r2SCAN+D3(BJ) run on hexagonal VSe₂ (P6₃/mmc) finished: cell volume (Z = 4) = 243.6 Å³